Compound; Space group; Case; Functional; Work function [eV]
Ba₂Si; Pnma; (001) slab, film 5.0 angstroms in thickness; vdW-DF3-opt1; 2.17
Pt2Pd8Bi; C2/m; (100) surface, 20.7 Å film; HSE06; 5.17
Pd₂Li₆Si; R3̄m; (101̄1) slab; r2SCAN; 2.96
LaMgFe2Al7; Pbam; (110) surface, ending in Fe over Al; r2SCAN; 4.13
GaNi₆Mg; P4/mmm; (112) slab; PBEsol; 4.66
Mo₇W₅; C2/m; (100) slab, film 20.0 angstroms in thickness; HSE06; 4.69
CuCa₂; Pnma; (101) slab, top layer Ca, then Ca and Ca; r2SCAN+rVV10; 2.76
In₂AuPdBa; P4/nmm; (001) slab, top layer Au, then 2 In; r2SCAN; 4.65